SnRhMg (F4̄3m, #216); r2SCAN; energy above hull 46 meV/atom; cohesive energy 3.94 eV/atom; states at Fermi level 0.54 per eV per atom; unenhanced Sommerfeld coefficient 3.81 mJ/(mol K²); density 6.79 g/cm³; formation energy with spin-orbit coupling -0.467 eV/atom
RuMn₄W (F4̄3m, #216); r2SCAN; energy above hull 237 meV/atom; cohesive energy 4.39 eV/atom; states at Fermi level 0.80 per eV per atom; unenhanced Sommerfeld coefficient 11.34 mJ/(mol K²); density 11.09 g/cm³; formation energy with spin-orbit coupling 0.141 eV/atom
In₃Se₂S₂ (C2/m, #12); r2SCAN; energy above hull 54 meV/atom; cohesive energy 3.27 eV/atom; states at Fermi level 0.17 per eV per atom; unenhanced Sommerfeld coefficient 2.87 mJ/(mol K²); density 5.60 g/cm³
MnTlCs₂Cl₆ (Fm3̄m, #225); r²SCAN+U+rVV10; energy above hull 33 meV/atom; states at Fermi level 0.16 per eV per atom; unenhanced Sommerfeld coefficient 3.7 mJ/(mol K²); density 4.15 g/cm³; formation energy with spin-orbit coupling -1.727 eV/atom
CuPt₃Mg₂ (Cmmm, #65); r2SCAN; energy above hull 0.0 meV/atom; cohesive energy 4.75 eV/atom; states at Fermi level 0.28 per eV per atom; unenhanced Sommerfeld coefficient 3.96 mJ/(mol K²); density 13.13 g/cm³; formation energy with spin-orbit coupling -0.662 eV/atom
Ga₈Au₃Y₃ (C2/m, #12); r2SCAN; energy above hull 33 meV/atom; cohesive energy 3.85 eV/atom; states at Fermi level 0.37 per eV per atom; unenhanced Sommerfeld coefficient 12.2 mJ/(mol K²); density 8.85 g/cm³; formation energy with spin-orbit coupling -0.629 eV/atom
Au₃Mg₅Sr (Cmcm, #63); r2SCAN; energy above hull 55 meV/atom; cohesive energy 2.81 eV/atom; states at Fermi level 0.43 per eV per atom; unenhanced Sommerfeld coefficient 9.00 mJ/(mol K²); density 6.44 g/cm³; formation energy with spin-orbit coupling -0.532 eV/atom
IrRh₅Zr₆ (Immm, #71); r2SCAN; energy above hull 80 meV/atom; cohesive energy 6.52 eV/atom; states at Fermi level 0.80 per eV per atom; unenhanced Sommerfeld coefficient 22.4 mJ/(mol K²); density 9.79 g/cm³; formation energy with spin-orbit coupling -0.814 eV/atom